Calculated properties

- Y₃Mg₇Ru (P6₃/mmc): r2SCAN meta-GGA elastic constant (C11) 75.3 GPa, elastic constant (C12) 30.4 GPa, elastic constant (C13) 24.0 GPa, elastic constant (C33) 88.8 GPa, elastic constant (C44) 25.0 GPa
- Hf₄Cu₂AsP (Pm): r2SCAN meta-GGA elastic constant (C11) 295 GPa, elastic constant (C12) 102 GPa, elastic constant (C13) 93.7 GPa, elastic constant (C22) 275 GPa, elastic constant (C23) 119 GPa, elastic constant (C33) 240 GPa
- Sm₅Ru₁₉P₁₂ (P6̄2m): r2SCAN meta-GGA elastic constant (C11) 339 GPa, elastic constant (C12) 186 GPa, elastic constant (C13) 153 GPa, elastic constant (C33) 317 GPa, elastic constant (C44) 125 GPa
- Mg₇SiN₆ (Ibam): r2SCAN meta-GGA elastic constant (C44) 88.5 GPa, elastic constant (C55) 104 GPa, elastic constant (C66) 83.8 GPa
- AgTa₃S₆ (P6₃/mcm): r2SCAN meta-GGA elastic constant (C11) 197 GPa, elastic constant (C12) 65.4 GPa, elastic constant (C13) 24.9 GPa, elastic constant (C33) 65.2 GPa, elastic constant (C44) 9.8 GPa
- C₂₆H₂₀Mn₂N₄O₁₂P₂ (P1̄): r2SCAN+rVV10 elastic constant (C45) 3.2 GPa, elastic constant (C46) -2.0 GPa, elastic constant (C56) -2.4 GPa
- RuO₂F₂ (P4₁2₁2): r2SCAN meta-GGA (remark: elastically unstable) elastic constant (C11) 62.7 GPa, elastic constant (C12) 91.3 GPa, elastic constant (C13) 52.4 GPa, elastic constant (C33) 145 GPa, elastic constant (C44) 58.3 GPa, elastic constant (C66) 41.2 GPa
- HfZr₅Si₄ (P4/m): r2SCAN meta-GGA elastic constant (C16) -0.6 GPa
- Y₂Co₂In₃ (C2/m): r2SCAN meta-GGA elastic constant (C11) 110 GPa, elastic constant (C12) 48.1 GPa, elastic constant (C13) 49.9 GPa, elastic constant (C22) 116 GPa, elastic constant (C23) 64.2 GPa, elastic constant (C33) 123 GPa
- AlAsSe₄ (C2/c): r2SCAN+rVV10 elastic constant (C46) -0.7 GPa
- WTeSe (P6̄m2): r2SCAN+rVV10 and r2SCAN elastic constant (C11) 172 GPa, elastic constant (C12) 32.8 GPa, elastic constant (C13) 11.2 GPa, elastic constant (C33) 47.1 GPa, elastic constant (C44) 17.5 GPa
- Rb2Na2IrO4 (P21/c): r2SCAN meta-GGA elastic constant (C11) 71.0 GPa, elastic constant (C12) 35.7 GPa, elastic constant (C13) 42.8 GPa, elastic constant (C22) 61.7 GPa, elastic constant (C23) 39.9 GPa, elastic constant (C33) 66.7 GPa
- RbScCr2O8 (P-3m1): r2SCAN meta-GGA elastic constant (C11) 92.9 GPa, elastic constant (C12) 38.5 GPa, elastic constant (C13) 14.5 GPa, elastic constant (C33) 33.1 GPa, elastic constant (C44) 17.2 GPa, elastic constant (C14) 4.4 GPa
- BaSb₂Xe₅F₂₂ (Fmmm): r2SCAN meta-GGA (remark: elastically unstable) elastic constant (C44) 8.7 GPa, elastic constant (C55) 9.7 GPa, elastic constant (C66) -1.6 GPa
- C₆H₅IN₂O₂ (P1̄): r2SCAN+rVV10 elastic constant (C45) -6.1 GPa, elastic constant (C46) 0.2 GPa, elastic constant (C56) 1.7 GPa
- Hf₂RhIr (Cmcm): r2SCAN meta-GGA elastic constant (C44) 104 GPa, elastic constant (C55) 95.3 GPa, elastic constant (C66) 60.2 GPa